[r2SCAN meta-GGA] NiSbTe (space group P21/c): field gradient Vzz (Ni) = 1.93 ×10²¹ V/m², field gradient's asymmetry (Ni) = 0.09, quadrupole coupling size (Ni) = 7.55 MHz, highest NQR line (Ni) = 3.78 MHz, field gradient Vzz (Sb) = 25.0 ×10²¹ V/m², field gradient's asymmetry (Sb) = 0.21
[r2SCAN meta-GGA] V-Ru compound V3Ru (space group Cmcm), at the lattice parameters of Ti3Ru: density of states within about 0.2 eV of the Fermi level = 0.707 states/eV per atom